Compound; Space group; Theory; Re εr at 633 nm wavelength; Imaginary permittivity ε″ at 633 nm
ScNiRhAl; F-43m; r2SCAN; -0.54; 8.5
MgPt3Cu2; Cmmm; r2SCAN; -7.6; 17
Ir4PdB4; P-1; r2SCAN; 6.1; 17
LaYPdGa; Amm2; r2SCAN; -3.8; 16
La2YPt2; P4/mbm; r2SCAN; -6.7; 14
Pd7In5; C2/m; r2SCAN; -7.8; 9.8
Ti3MoC3; Cmcm; r2SCAN; 4.9; 19
Sr2YPd9; R-3m; r2SCAN; -5.8; 19
Fe2IrAl; F-43m; r2SCAN; -2.4; 31
Hf4Ir7Si6; Im-3m; r2SCAN; 21; 13
LiTlTeS3; Cmcm; r2SCAN; 16; 6.9
Sc2SbSe; Pmmn; r2SCAN; 6.6; 9.2
IrPdCuGa; F-43m; r2SCAN; -2.1; 18
LaMgRhGe2; I-4m2; r2SCAN; 1.9; 16
Ti6NiRh; I4/mmm; r2SCAN; -3.2; 19
Ni7AlSn2As2; I4/mmm; r2SCAN; -7.6; 22
Ba2RhPtIn4; Amm2; r2SCAN; -2.4; 14
La2SbTe; R-3m; r2SCAN+rVV10; 8.5; 4.9
Sr2AgAu6Si; C2/m; r2SCAN; -8.8; 13
Th3HgC; Pm-3m; r2SCAN; -4.6; 25
Y2NbRh5Zn2; P4/mbm; r2SCAN; -1.7; 20
SrMg2Ga2; I4/mmm; r2SCAN; -9.7; 23
PdCu12Au3; P4/mmm; r2SCAN; -12; 11
HfPdPtAu; I-4m2; r2SCAN; 12; 29